[LDA] SrGe2P2 (space group R-3m): N(E) within ~0.2 eV of EF = 0.070 states/eV per atom
[r2SCAN+U] Li3Mg2Ni2RuO8 (space group Cmm2): cell volume per atom = 9 A^3/atom
[r2SCAN + spin-orbit coupling] Zr2Co3Sn (space group P63/mmc): magnetocrystalline anisotropy energy per unit volume = -1.59 MJ/m³, magnetic anisotropy energy (MAE) = -0.32 meV per magnetic atom
[r2SCAN+rVV10] Bi2Al4O9(010) with a PrMg(110) overlayer (remark: this method failed a lab check: work of separation): ideal work of separation (W_sep) = 3.34 J m-2
[r²SCAN] Sc2Ni6C (space group P4/mmm): elastic stiffness constant C11 = 293 GPa, elastic stiffness constant C12 = 119 GPa, elastic stiffness constant C13 = 133 GPa, elastic stiffness constant C33 = 226 GPa, elastic stiffness constant C44 = 38.7 GPa, elastic stiffness constant C66 = 46.8 GPa
[HSE06] Cs4Ag3CuF12 (space group Im-3m): calculated VBM–CBM gap = 0.0 eV
[r²SCAN] Cu10Al3 (space group P63/m): interband imaginary permittivity ε″ at 0.5 eV = 68, interband imaginary permittivity ε″ at 0.75 eV = 31, interband imaginary permittivity ε″ at 1 eV = 28, interband imaginary permittivity ε″ at 1.25 eV = 18, interband imaginary permittivity ε″ at 1.5 eV = 12, interband imaginary permittivity ε″ at 2 eV = 5.5
[r2SCAN + spin-orbit coupling] Ag3SnP7 (space group P21/m), hole transport (remark: The undoped crystal's own electrons and holes change the coefficient by 10 μV/K or more up to 10¹⁸ per cm³ at 600 K and up to 10¹⁹ at 900 K, and the second set's often at heavier doping and lower temperature too. Those values hang on the gap, and on giving electrons and holes the same relaxation time. r2SCAN usually makes a gap too narrow. HSE06 gives these bands a gap of 1.09 eV): 900 K Seebeck coefficient when doped to 1e+18 carriers per cubic centimeter = 51 μV/K, 900 K Seebeck coefficient when doped to 1e+19 carriers per cubic centimeter = 426 μV/K, 900 K Seebeck coefficient when doped to 1e+20 carriers per cubic centimeter = 288 μV/K, 900 K Seebeck coefficient when doped to 1e+21 carriers per cubic centimeter = 117 μV/K